Ag2CuRhO4 (P2/m)
functional: r²SCAN+U
4d orbital population per Ag atom (occupied states): 9.7
E$_{F}$-referenced center of mass of the occupied Ag 4d partial DOS: -3.70 eV
3d orbital population per Cu atom (occupied states): 9.2
E$_{F}$-referenced center of mass of the occupied Cu 3d partial DOS: -3.86 eV
4d orbital population per Rh atom (occupied states): 7.0
E$_{F}$-referenced center of mass of the occupied Rh 4d partial DOS: -3.20 eV